compound  space group  theory  result
Sr4TaVO8  Cmmm  r2SCAN+U  formation enthalpy -3.20 eV per atom
Ca4Si2Se7S  Pm  DFT (r2SCAN)  average electron effective mass 0.55 mₑ